Task: estimate the r2SCAN result for tetragonal O5SSr2TaTi (P4mm, No. 99).
Answer: magnetic moment per atom 0.0 μ_B/atom

Q: What does GW (G₀W₀@r2SCAN) give for tetragonal HNa2SbSr (I4/mcm, No. 140) (start: r²SCAN)?
A: The calculated E_g is 1.4 eV.